DFT (PBEsol) run on 3C-silicon carbide (space group F-43m, no. 216) finished: volume of the unit cell = 82.83 Å³, number of formula units Z = 4, volume per atom = 10.35 Å³
GFN1-xTB (tight binding) run on InB4P5 (space group Cm, no. 8) finished: volume of the unit cell = 285.9 Å³, number of formula units Z = 2
HISS run on BiGd4SbO4 (space group P4/mmm, no. 123) finished: volume of the unit cell (10 atoms) = 205.8 Å³
PET-OMAD-S (machine-learned potential) run on rocksalt zinc sulfide (space group Fm-3m, no. 225) finished: volume of the unit cell (Z = 4) = 126.3 Å³